Computed values

S on As's site in FeAs4 in C2221 (site 8c at 0.22 0.48 0.7, in the growth that favours it most) was studied in r2SCAN with HSE06 band edges, where its formation energy with the Fermi level at midgap equals 0.89 eV.

A Li atom occupying a Zn lattice site (Li_Zn) in tetragonal BeZnSi₂P₄ in I4̄ (at the allowed chemical potentials that minimize its formation energy) was studied in r2SCAN with HSE06 band edges, where its formation energy with the Fermi level at midgap equals 0.67 eV.

Br on a lattice site (Br_C) in diamond (carbon) (at the allowed chemical potentials that minimize its formation energy) was studied in r2SCAN with HSE06 band edges, where its formation energy with the Fermi level at midgap equals 19.53 eV.

A Zr atom occupying an Y lattice site (Zr_Y) in rhombohedral Y₃ScO₆ in R3̄ (at the allowed chemical potentials that minimize its formation energy) was studied in r2SCAN with HSE06 band edges (remark: further charges may be stable), where its formation energy with the Fermi level at midgap equals -1.17 eV.